Simulation summary

Calculations on SnCoCeH2 (space group P6_3/mmc, no. 194) with DFT-r2SCAN yield a cell volume of 140.8 Å³, a number of formula units Z of 2 and a volume per atom of 14.08 Å³. Calculations on CuAgNa2Se2 (space group P-6m2, no. 187) with DFT-PBEsol yield a cell volume (Z = 1) of 126.5 Å³ and a volume per atom of 21.09 Å³.